First-principles data

| compound | space group | theory | remark | result |
|---|---|---|---|---|
| Mg3 S2 Te1 | P-3m1, #164 | DFT-PBEsol | - | volume of the conventional unit cell 240.4 Å³; number of formula units Z 2 |
| Al1 In1 N1 Sb1 | P3m1, #156 | PBE+D3(BJ) | - | volume of the conventional unit cell (4 atoms) 86.91 Å³ |
| Ga2(SO4)(TeO3)(OH)2 | P21/m | r2SCAN+rVV10 | - | volume of the conventional unit cell 336.9 Å³; number of formula units Z 2 |
| Fe3GaSn2 | P6/mmm | DFT-r2SCAN | - | volume of the conventional unit cell 102.9 Å³; number of formula units Z 1 |
| C3 Sn2 | R3m, #160 | DFT (LDA) | - | volume of the conventional unit cell (hexagonal axes) 408.1 Å³; number of formula units Z 6 |
| Ga2 In1 N12 Sc8 Y1 | C2/m, #12 | DFT-PBEsol | - | volume of the conventional unit cell 543.7 Å³; number of formula units Z 2 |
| Ga1 P1 | P-6m2, #187 | PET-MAD-S 1.6 (machine-learned potential) | - | volume of the conventional unit cell 34.86 Å³; number of formula units Z 1 |
| Mg2 O3 Zn1 | P-3m1, #164 | PET-OMat-S (machine-learned potential) | - | volume of the conventional unit cell (Z = 1) 58.99 Å³ |
| Co3 Ru1 Ta1 Ti1 | R3m, #160 | MACE-MPA-0 (machine-learned potential) | - | volume of the conventional unit cell (hexagonal axes) 240.4 Å³; number of formula units Z 3 |
| Cu1 Ta1 W2 | Fm-3m, #225 | DFT-PBEsol | - | volume of the conventional unit cell 244.0 Å³; number of atoms in the cell 16; volume per atom 15.25 Å³ |
| InBN2 | P-4m2 | LAK | - | volume of the conventional unit cell 41.21 Å³; number of atoms in the cell 4 |
| Ga2PSb | P-4m2 | PBE+D3(BJ) | - | volume of the conventional unit cell 97.87 Å³; number of atoms in the cell 4; volume per atom 24.47 Å³ |
| B1 AlN | - | vdW-DF2 | - | volume of the conventional unit cell 71.76 Å³; number of formula units Z 4 |
| Hf2Au | I4/mmm | PET-OMAD-S (machine-learned potential) | - | volume of the conventional unit cell 119.1 Å³; number of atoms in the cell 6; volume per atom 19.84 Å³ |
| Al1 Br5 H2 | P1, #1 | rVV10 | - | volume of the conventional unit cell (Z = 1) 212.9 Å³ |
| Cr1 F8 In1 Na2 | Cmmm, #65 | r2SCAN+U | - | volume of the conventional unit cell (Z = 2) 320.6 Å³ |
| Sn2SO5 | P-421c | DFT-PBEsol | - | volume of the conventional unit cell 1080 Å³; number of atoms in the cell 64; volume per atom 16.88 Å³ |
| Ag5 Se1 Te2 | C2/c, #15 | PET-OMAD-S (machine-learned potential) | - | volume of the conventional unit cell 798.9 Å³; number of atoms in the cell 32 |
| As1 Au1 Sr1 | P63/mmc, #194 | AM05 | - | volume of the conventional unit cell (Z = 2) 145.4 Å³ |
| Co1 Ir10 Ni1 | I4/mmm, #139 | HISS | doubtful: the cell isn't fully relaxed | volume of the conventional unit cell (Z = 2) 328.3 Å³ |
| Au1 Br1 | Cmme, #67 | rVV10 | - | volume of the conventional unit cell (8 atoms) 226.0 Å³; volume per atom 28.25 Å³ |
| arcanite (K2SO4) | - | DFT-r2SCAN | - | volume of the conventional unit cell 429.8 Å³; number of atoms in the cell 28; volume per atom 15.35 Å³ |
| Cu1 Mn1 O5 P1 | C2/c, #15 | r2SCAN+U | - | volume of the conventional unit cell 353.9 Å³; number of atoms in the cell 32 |
| Co1 Li2 O1 Se1 | I4/mmm, #139 | DFT-r2SCAN | - | volume of the conventional unit cell (Z = 8) 487.6 Å³ |